Calculated properties

the rubidium potassium indium chloride RbK2InCl4 (P2/m) was studied in r2SCAN meta-GGA, where its volume of the conventional unit cell (8 atoms) equals 261.9 Å³.
AlGa3P4 (P-43m) was studied in PBE+D3(BJ), where its unit cell volume (8 atoms) equals 162.9 Å³.